First-principles data

Crystal; Method; Remark; Result
amorphous gallium-arsenic-selenium (19 at.% Ga, 36 at.% As and 45 at.% Se); r2SCAN+rVV10; "a learned potential made the glass; this method failed its lab check; its conductivities tend to be low"; "thermal conductivity (Allen-Feldman, 100 K) 0.156 W/m·K; thermal conductivity (Allen-Feldman, 150 K) 0.169 W/m·K; thermal conductivity (Allen-Feldman, 200 K) 0.174 W/m·K; thermal conductivity (Allen-Feldman, 250 K) 0.177 W/m·K; thermal conductivity (Allen-Feldman, 400 K) 0.180 W/m·K; thermal conductivity (Allen-Feldman, 500 K) 0.180 W/m·K"
a-Pb18.4Bi15.6W6O59.9; r2SCAN+rVV10; "a learned potential made the glass; this method failed its lab check; its conductivities tend to be low"; thermal conductivity (Allen-Feldman, 600 K) 0.409 W/m·K
a-La35.3Zr3.9O60.8; r2SCAN+rVV10; "a learned potential made the glass; this method failed its lab check; its conductivities tend to be low"; "thermal conductivity (Allen-Feldman, 100 K) 0.425 W/m·K; thermal conductivity (Allen-Feldman, 150 K) 0.548 W/m·K; thermal conductivity (Allen-Feldman, 200 K) 0.623 W/m·K; thermal conductivity (Allen-Feldman, 250 K) 0.671 W/m·K; thermal conductivity (Allen-Feldman, 400 K) 0.737 W/m·K; thermal conductivity (Allen-Feldman, 500 K) 0.755 W/m·K"
amorphous silicon-carbon-oxygen-hydrogen (11 at.% Si, 69 at.% C, 7 at.% O and 13 at.% H, 2.649 g/cc); r2SCAN+rVV10; "a learned potential made the glass; this method failed its lab check; its conductivities tend to be low"; thermal conductivity (Allen-Feldman, 600 K) 1.91 W/m·K
Zr0.44Hf0.37Ta0.19Ox glass; r2SCAN+rVV10; "a learned potential made the glass; this method failed its lab check; its conductivities tend to be low"; "thermal conductivity (Allen-Feldman, 100 K) 0.434 W/m·K; thermal conductivity (Allen-Feldman, 150 K) 0.609 W/m·K; thermal conductivity (Allen-Feldman, 200 K) 0.739 W/m·K; thermal conductivity (Allen-Feldman, 250 K) 0.833 W/m·K; thermal conductivity (Allen-Feldman, 400 K) 0.985 W/m·K; thermal conductivity (Allen-Feldman, 500 K) 1.03 W/m·K"
amorphous germanium-antimony-selenium (17 at.% Ge, 27 at.% Sb and 56 at.% Se); r2SCAN+rVV10; "a learned potential made the glass; this method failed its lab check; its conductivities tend to be low"; "thermal conductivity (Allen-Feldman, 100 K) 0.144 W/m·K; thermal conductivity (Allen-Feldman, 150 K) 0.152 W/m·K; thermal conductivity (Allen-Feldman, 200 K) 0.156 W/m·K; thermal conductivity (Allen-Feldman, 250 K) 0.157 W/m·K; thermal conductivity (Allen-Feldman, 400 K) 0.159 W/m·K; thermal conductivity (Allen-Feldman, 500 K) 0.160 W/m·K"
a-Sn19.6In7Si5.3Ga3.2O65; r2SCAN+rVV10; "a learned potential made the glass; this method failed its lab check; its conductivities tend to be low"; "thermal conductivity (Allen-Feldman, 100 K) 0.411 W/m·K; thermal conductivity (Allen-Feldman, 150 K) 0.543 W/m·K; thermal conductivity (Allen-Feldman, 200 K) 0.633 W/m·K; thermal conductivity (Allen-Feldman, 250 K) 0.695 W/m·K; thermal conductivity (Allen-Feldman, 400 K) 0.793 W/m·K; thermal conductivity (Allen-Feldman, 500 K) 0.823 W/m·K"
amorphous indium-arsenic-selenium (15 at.% In, 45 at.% As and 40 at.% Se); r2SCAN+rVV10; "a learned potential made the glass; this method failed its lab check; its conductivities tend to be low"; "thermal conductivity (Allen-Feldman, 100 K) 0.147 W/m·K; thermal conductivity (Allen-Feldman, 150 K) 0.157 W/m·K; thermal conductivity (Allen-Feldman, 200 K) 0.161 W/m·K; thermal conductivity (Allen-Feldman, 250 K) 0.163 W/m·K; thermal conductivity (Allen-Feldman, 400 K) 0.165 W/m·K; thermal conductivity (Allen-Feldman, 500 K) 0.166 W/m·K"
a-Si23.8P5.4Ca4.8O66; r2SCAN+rVV10; "a learned potential made the glass; the cells have voids; this method failed its lab check; its conductivities tend to be low"; thermal conductivity (Allen-Feldman, 600 K) 0.989 W/m·K
a-SiC0.754 (2.589 g/cc); r2SCAN+rVV10; "a learned potential made the glass; this method failed its lab check; its conductivities tend to be low"; thermal conductivity (Allen-Feldman, 600 K) 1.26 W/m·K
a-Nb20.4Ti9.6O70.1; r2SCAN+rVV10; "a learned potential made the glass; this method failed its lab check; its conductivities tend to be low"; "thermal conductivity (Allen-Feldman, 100 K) 0.432 W/m·K; thermal conductivity (Allen-Feldman, 150 K) 0.602 W/m·K; thermal conductivity (Allen-Feldman, 200 K) 0.721 W/m·K; thermal conductivity (Allen-Feldman, 250 K) 0.806 W/m·K; thermal conductivity (Allen-Feldman, 400 K) 0.945 W/m·K; thermal conductivity (Allen-Feldman, 500 K) 0.990 W/m·K"
amorphous Ge23Sn14Si6Te57; r2SCAN+rVV10; "a learned potential made the glass; this method failed its lab check; its conductivities tend to be low"; "thermal conductivity (Allen-Feldman, 100 K) 0.140 W/m·K; thermal conductivity (Allen-Feldman, 150 K) 0.145 W/m·K; thermal conductivity (Allen-Feldman, 200 K) 0.147 W/m·K; thermal conductivity (Allen-Feldman, 250 K) 0.148 W/m·K; thermal conductivity (Allen-Feldman, 400 K) 0.149 W/m·K; thermal conductivity (Allen-Feldman, 500 K) 0.149 W/m·K"
amorphous Al78Hf16Ta6 oxide; r2SCAN+rVV10; "a learned potential made the glass; this method failed its lab check; its conductivities tend to be low"; thermal conductivity (Allen-Feldman, 600 K) 1.43 W/m·K
a-Al34.6Ba5.5Sr5.5O37.6N16.9; r2SCAN+rVV10; "a learned potential made the glass; this method failed its lab check; its conductivities tend to be low"; "thermal conductivity (Allen-Feldman, 100 K) 0.374 W/m·K; thermal conductivity (Allen-Feldman, 150 K) 0.562 W/m·K; thermal conductivity (Allen-Feldman, 200 K) 0.701 W/m·K; thermal conductivity (Allen-Feldman, 250 K) 0.803 W/m·K; thermal conductivity (Allen-Feldman, 400 K) 0.972 W/m·K; thermal conductivity (Allen-Feldman, 500 K) 1.03 W/m·K"
a-In23.9Sn13.4O62.7; r2SCAN+rVV10; "a learned potential made the glass; this method failed its lab check; its conductivities tend to be low"; thermal conductivity (Allen-Feldman, 600 K) 0.897 W/m·K
a-Al18.6Y9.1Hf6.8Zr3.4O62; r2SCAN+rVV10; "a learned potential made the glass; this method failed its lab check; its conductivities tend to be low"; thermal conductivity (Allen-Feldman, 600 K) 1.10 W/m·K
a-Zr19.8Y16.2O64; r2SCAN+rVV10; "a learned potential made the glass; this method failed its lab check; its conductivities tend to be low"; thermal conductivity (Allen-Feldman, 600 K) 1.11 W/m·K
amorphous Hf53Lu47 oxide; r2SCAN+rVV10; "a learned potential made the glass; this method failed its lab check; its conductivities tend to be low"; "thermal conductivity (Allen-Feldman, 100 K) 0.399 W/m·K; thermal conductivity (Allen-Feldman, 150 K) 0.536 W/m·K; thermal conductivity (Allen-Feldman, 200 K) 0.639 W/m·K; thermal conductivity (Allen-Feldman, 250 K) 0.713 W/m·K; thermal conductivity (Allen-Feldman, 400 K) 0.830 W/m·K; thermal conductivity (Allen-Feldman, 500 K) 0.865 W/m·K"
amorphous Si44Ca40Al16 oxide; r2SCAN+rVV10; "a learned potential made the glass; this method failed its lab check; its conductivities tend to be low"; thermal conductivity (Allen-Feldman, 600 K) 0.975 W/m·K
amorphous germanium-tellurium-selenium (14 at.% Ge, 78 at.% Te and 8 at.% Se); r2SCAN+rVV10; "a learned potential made the glass; this method failed its lab check; its conductivities tend to be low"; thermal conductivity (Allen-Feldman, 600 K) 0.129 W/m·K
a-Sn12.7Ga12.4In12.4O62.5; r2SCAN+rVV10; "a learned potential made the glass; this method failed its lab check; its conductivities tend to be low"; "thermal conductivity (Allen-Feldman, 100 K) 0.438 W/m·K; thermal conductivity (Allen-Feldman, 150 K) 0.580 W/m·K; thermal conductivity (Allen-Feldman, 200 K) 0.679 W/m·K; thermal conductivity (Allen-Feldman, 250 K) 0.749 W/m·K; thermal conductivity (Allen-Feldman, 400 K) 0.858 W/m·K; thermal conductivity (Allen-Feldman, 500 K) 0.891 W/m·K"
amorphous silicon-antimony-tellurium (21 at.% Si, 15 at.% Sb and 64 at.% Te); r2SCAN+rVV10; "a learned potential made the glass; this method failed its lab check; its conductivities tend to be low"; "thermal conductivity (Allen-Feldman, 100 K) 0.111 W/m·K; thermal conductivity (Allen-Feldman, 150 K) 0.115 W/m·K; thermal conductivity (Allen-Feldman, 200 K) 0.117 W/m·K; thermal conductivity (Allen-Feldman, 250 K) 0.118 W/m·K; thermal conductivity (Allen-Feldman, 400 K) 0.120 W/m·K; thermal conductivity (Allen-Feldman, 500 K) 0.120 W/m·K"
amorphous Si70Ca24Ba6 oxynitride with 68% N; r2SCAN+rVV10; "a learned potential made the glass; this method failed its lab check; its conductivities tend to be low"; thermal conductivity (Allen-Feldman, 600 K) 1.16 W/m·K